Simulation summary

LaBiSb2 (P4/mmm, #123) was studied in r2SCAN+rVV10, where its unscreened plasma energy of free electrons equals 6.91 eV, its lowest plasmon equals 14.27 eV, its plasmonic quality −ε1/ε2 at 633 nm equals 0.45, its sunlight absorbed by an opaque piece equals 29 %, its daylight through a 10 nm film equals 19 % and its width of hyperbolic range equals 0.00 eV.
Within r2SCAN, Mg2PtSi2 (C2/m, #12) is found to have a magnetic moment of 0.00 μB per atom.
Within r2SCAN+SOC, Ti2MnNi2Al5 (P4/mbm, #127) is found to have a magnetic anisotropy constant of 0.17 MJ/m³ and a magnetic anisotropy energy of 0.15 meV per magnetic atom.
Neutral tantalum on the niobium site (Ta_Nb) (site 2 of 5) in TaNb14Sn (P4/mmm, #123) (32-site supercell) was studied in PBEsol, where its density of states within about 0.4 eV of the Fermi level equals 1.129 states/eV per atom.
Within r2SCAN+rVV10, Pb2Bi2Te5 (P-3m1, #164) (at T = 300 K) is found to have a median speed (heat carriers along the best direction) of 0.77 km/s and a median lifetime (heat carriers along the best direction) of 16 ps.
PbBi (Cmcm, #63) was studied in optB86b-vdW, where its density equals 10.87 g/cm³ and its states at Fermi level equals 0.45 per eV per atom.
Within HSE06, Fr2K3I2Br3 (C2/m, #12) is found to have an electron effective mass of 0.36 electron masses.
CaLaPd10 (Pmmm) was studied in r2SCAN, where its formation energy equals -0.48 eV per atom.
Within r2SCAN+rVV10, HgIn2Te2Se2 (P1, #1) is found to have a band centre from the valence band top (filled shells, Te 5s) of -10.73 eV, an electrons per atom (filled shells, Te 5p) of 4.4, a band centre from the valence band top (filled shells, Te 5p) of -2.12 eV, an electrons per atom (filled shells, Se 4p) of 4.6 and a band centre from the valence band top (filled shells, Se 4p) of -2.45 eV.
Ba2Na2Te2Se (C2/m) was studied in HSE06, where its density equals 4.103 g/cm³, its mean distance to the nearest neighbour equals 3.009 Å, its lattice constant a equals 16.17 Å, its lattice constant b equals 4.941 Å, its lattice constant c equals 7.111 Å and its β of the conventional cell equals 111.1 °.
Within r2SCAN+U, LiCeTiO4 (P4/nmm, #129) is found to have a magnetisation of 0.14 T.
CaGeO3 (R-3) was studied in r2SCAN, where its elastic constant (C15) equals 30.1 GPa.
Within r2SCAN+rVV10 with HSE06 band edges, Sb(0001) on Al2O3(100) (β-gallia structure) is found to have an electron barrier of 3.09 eV.
Within r2SCAN+U, AlCrMoO6 (P4_2nm, #102) is found to have an electron effective mass of 2.30 electron masses.
GeAs2S5 (P-1, #2) was studied in r2SCAN+rVV10, where its density equals 3.09 g/cm³, its energy above competing phases equals 45 meV/atom and its cohesive energy equals 3.41 eV/atom.
Within rVV10, Cu2TeBr6 (R-3, #148) (uniaxial strain ∥ [1-100]: -2.4%) is found to have a lowest optical phonon at the zone centre (negative if imaginary) of 40.11 cm⁻¹.
Within r2SCAN, Ruddlesden-Popper Sr2HfO4 (I4/mmm, #139) is found to have a distance to the next valence band of 0.10 eV.
Strontium on the scandium site (Sr_Sc) in Sr3ScP3 (P2_1/c, #14) was studied in r2SCAN+rVV10 with HSE06 band edges (remark: further charges may be stable), where its transition level above valence band (+3/-1) equals 0.58 eV and its transition level below conduction band (+3/-1) equals 1.77 eV.
Within r2SCAN, CaAg11Al (C2/m, #12) is found to have a mean Bader basin volume (Ca) of 15.0 Å³, a mean Bader basin volume (Ag) of 19.7 Å³ and a mean Bader basin volume (Al) of 11.0 Å³.
TaNb2B4 (Immm) was studied in r2SCAN, where its states at Fermi level with spin-orbit coupling equals 0.27 per eV per atom and its cohesive energy with spin-orbit coupling equals 7.25 eV/atom.
NbWS4 (Pm) was studied in r2SCAN+rVV10, where its states at Fermi level with spin-orbit coupling equals 0.38 per eV per atom and its cohesive energy with spin-orbit coupling equals 5.54 eV/atom.
CsNpBr4 (Cmcm) was studied in r2SCAN+U, where its band centre from the valence band top (filled shells, Br 4p) equals -2.28 eV.
Within SevenNet-0 (machine-learned potential), Cs3RhF6 (C2/m, #12) is found to have a volume of 22.3 Å³ per atom.
Within r2SCAN, TiCo6Ge6 (P6/mmm, #191) (uniaxial strain ∥ [11-20]: -3%) is found to have a mean transverse strain of 0.672 %.
Within DD-RSH-CAM, Ga2Al4P5As (P3m1, #156) (biaxially strained by -4.5% in the (0001) plane) is found to have a theoretical smallest direct gap of 2.735 eV and a median energy of the optical transitions of 5.741 eV.
InSnAs (F-43m, #216) was studied in r2SCAN, where its density equals 5.949 g/cm³, its mean distance to the nearest neighbour equals 3.035 Å, its lattice constant a equals 7.010 Å and its mean distance from the As site to its 4 nearest neighbours equals 3.035 Å.
Within PET-OMAD-S (machine-learned potential), YPd4Cu2Cd (R-3m, #166) is found to have a lowest optical phonon at the zone centre (negative if imaginary) of 50.23 cm⁻¹.
Within HSE06, KFe(SO4)2 (P-3) is found to have a theoretical least direct gap of 3.73 eV.
Within r2SCAN+rVV10, a-Sb16Te69Se15 (at.%) (remark: a learned potential made the glass) is found to have a density of 5.67 g/cm³.
Within r2SCAN+rVV10, indium monosulfide (InS) (C2/m, #12) is found to have a theoretical layer band gap of 2.35 eV and a theoretical layer least direct gap of 2.69 eV.
Zn2SnSiAs4 (I-42m, #121) (at T = 300 K) was studied in r2SCAN, where its lattice thermal conductivity equals 17 W/(m K), its isotopically pure lattice thermal conductivity equals 18 W/(m K), its lattice thermal conductivity in 100 nm grains equals 6.5 W/(m K), its lattice thermal diffusivity equals 10 mm²/s, its isochoric heat capacity equals 1.65 MJ/(m³ K) and its heat capacity weighted anharmonic linewidth percent of frequency equals 0.61.
ReTe2 (P-1) was studied in r2SCAN+rVV10, where its electron mass within layers equals 0.86 m_e, its electron density of states mass equals 1.8 m_e, its effective density of conduction states at 300 K equals 6e+19 per cm³, its distance to the next conduction band equals 0.26 eV, its hole mass equals 0.69 m_e and its hole mass within layers equals 0.96 m_e.